Crystal	Symmetry	Functional	Average volume per atom [Å3/atom]
La₁₂Cu₆O₂₅	C2	r2SCAN	13